Computed values

Tl2CuHgI6 (C2/m) by r2SCAN+rVV10 -> magnitude of the Cu spin magnetic moment with spin-orbit coupling 0.31 Bohr magnetons
DyAgSi (P-62m, No. 189) by DFT (r2SCAN) (remark: only rough, in a semimetal) -> middle principal plasma frequency normalised by the highest 0.57
Nb (Im-3m), Si migration by the vacancy mechanism, bcc, on Nb's site, paired with a vacancy of Nb by DFT (r2SCAN) -> migration energy (Em) for three-dimensional transport 0.98 eV, peak energy of the highest guest-atom jump 0.98 eV, activation energy for diffusion (Ea) 3.27 eV, E_form(vacancy) 2.82 eV, solute-vacancy binding energy (positive when binding is favorable) 0.53 eV
beta-As2Te3 by r2SCAN+rVV10 -> ⟨q_Bader⟩(As) 0.20 e, ⟨q_Bader⟩(Te) -0.13 e
WMo2S6 (P-6m2, No. 187) by r2SCAN+rVV10 -> n-type DOS effective mass 2.7 m0, NC (300 K) 1.1e+20 cm^-3, gap to the next-higher conduction band 0.00 eV, hole effective mass 0.98 m0, hole DOS effective mass 0.92 m0, hole effective density of states (Nv) at room temperature 2.2e+19 cm^-3
Zr6MnCu (I4/mmm) by DFT (r2SCAN) -> saturation magnetization 0.16 T, spin polarization ratio at the Fermi level -9 %
Ca3Au9Al2 (Immm, No. 71) by DFT (r2SCAN) -> perceptual lightness L* 86, CIELAB red-green coordinate a* -1, color parameter b* 5, metric chroma C*ab 5
NiRhCuSn (F-43m, No. 216) by DFT (r2SCAN) -> net magnetic moment μ 0.04 μB per atom
Cs2RbBi2Br9 (P321, No. 150) by r2SCAN shifted to the HSE06 gap with spin–orbit coupling -> no(589 nm) 2.33, index of refraction along c at a wavelength of 589 nm 2.34
LaY3Se4 (Pm-3m, No. 221) by r2SCAN+rVV10 -> closest La–Se contact distance 2.92 angstrom, closest Y–Se contact distance 2.92 angstrom
CaSnO3 (Pnma, No. 62), vacant Ca site by r2SCAN with HSE06 band edges (remark: further charges may be stable) -> double acceptor level (−1/−2) above Ev 1.74 eV, double acceptor level (−1/−2) below Ec 2.45 eV
a-Cu-Y-Si-Al (21 at.% Y, 15 at.% Si and 8 at.% Al, balance Cu) by DFT (r2SCAN) (remark: a learned potential made the glass) -> specific heat capacity in the harmonic approximation at 500 K 0.401 kJ/(kg K), specific heat capacity in the harmonic approximation at 600 K 0.404 kJ/(kg K)
Y2ScTiO6 (R-3, No. 148) by DFT (PBEsol) -> ΔEf -3.43 eV/atom
Ca2Zn6Sn3 (P-62m, No. 189) by DFT (r2SCAN) -> ħω_p 3.21 eV, vF,rms 6.24 ×10⁵ m/s, interconnect figure of merit ρλ 31.6 ×10⁻¹⁶ Ω m², minimum plasma frequency 2.56 eV, maximum Drude plasma frequency 4.21 eV, best-axis ρλ 19.3 ×10⁻¹⁶ Ω m²
Fe2Ni6Ga (C2/m, No. 12) by DFT (r2SCAN) (remark: metallic, and in good metals electrons carry most of the heat) -> B/G 2.36, longitudinal wave velocity 5.88 km/s, S-wave velocity VS 3.06 km/s, Debye velocity 3.42 km/s, Debye temperature θD 457 K, minimum phonon thermal conductivity 1.3 W m-1 K-1
ScWMn4 (F-43m, No. 216) by DFT (r2SCAN) -> absorption cross section per unit volume of a small sphere in water from 400 to 700 nm 12 μm²/μm³, absorption cross section per unit volume of a small sphere in water from 700 to 1350 nm 4.0 μm²/μm³
Ba2Au7Ga2 (C2/m) by DFT (r2SCAN) -> EFG tensor eigenvalue Vzz for Ba -5.19 ×10²¹ V/m², η of the EFG at Ba 0.13, magnitude of e²qQ/h at the Ba site 29.6 MHz, highest Ba NQR frequency 14.8 MHz, EFG tensor eigenvalue Vzz for Ga -6.06 ×10²¹ V/m², η of the EFG at Ga 0.83
CuAlAs4(104) surface (P41, No. 76) by DFT (r2SCAN) (remark: may be polar) -> E_surf 0.71 J/m^2
Li2ScInS4 (P2/m, No. 10) by DFT (r2SCAN) -> closest Sc–S contact distance 2.59 angstrom, closest In–S contact distance 2.61 angstrom, closest Li–S contact distance 2.64 angstrom
Sc2Ti2SbAs (I4mm), (001) surface, ending in Sc over Sb by DFT (r2SCAN) -> workfunction 2.53 eV
Pb2SeTe (C2/m), (010) surface, 4.4 Å film by DFT (PBEsol) -> E_surf 0.25 J/m^2
Cs2Na2PuS4 (C2/m, No. 12) by r2SCAN+rVV10 -> E above hull 35 meV atom⁻¹, cohesive energy per atom 3.73 eV/atom, ρ_calc 4.45 g/cc, heat of formation with spin-orbit effects included -1.540 eV/atom
rhombohedral CdCN2(11-20) covered by cubic TaN(100) by r2SCAN+rVV10 -> shortest distance across the interface 2.12 angstrom, interface dipole potential step ΔV -0.52 eV
LaCoZnGa2 (P4/mmm, No. 123) by DFT (r2SCAN) -> Bader volume averaged over La sites 23.6 Å³, Bader volume averaged over Co sites 14.5 Å³, Bader volume averaged over Zn sites 17.8 Å³, Bader volume averaged over Ga sites 20.0 Å³
Mg2TiIr5B2(110) surface (P4/mbm, No. 127), B-terminated, with MgIr2 beneath by DFT (r2SCAN) -> workfunction 4.12 eV
TaOBr3 (Aem2) by MS1 (remark: doubtful: it includes the strain energy of another functional's geometry) -> ΔEf -1.52 eV/atom
SrSmCuS3(100) surface (Pnma, No. 62), S-terminated, with Sm and S beneath, from the bulk band edges by DFT (r2SCAN) (remark: 4f levels left out) -> CBM depth below vacuum 3.82 eV
KHgP3O9 (P212121) by DFT (r2SCAN) -> mh* (∥ a) 4.3 m0, hole effective mass along c 19 m0, hole effective mass along [010] 31 m0
Rb2SCl4 (I4/mmm, No. 139) by r2SCAN+rVV10 shifted to the HSE06 gap -> E_onset (direct absorption, α = 1/μm) 4.52 eV, calculated absorption onset relative to the band gap 1.03 eV, E_onset (direct absorption, α = 10/μm) 4.55 eV, direct contribution to the absorption coefficient at 589 nm 0.00 per μm, limiting efficiency of a 0.5-micrometre-thick solar cell based on the direct absorption spectrum 0.3 %
ZrTi2O6 (Cm, No. 8) by DFT (r2SCAN) -> ωLO,max 878 cm^-1
SrCaP2 (P-62m) by DFT (r2SCAN) -> ρ_calc 2.98 g/cc, energy relative to competing phases 48 meV atom⁻¹, cohesive energy per atom 3.89 eV/atom
V5W2Ir (I4/mmm, No. 139) by DFT (r2SCAN) -> real dielectric function ε1(633 nm) -4.4, imaginary part of the dielectric function at 633 nm 31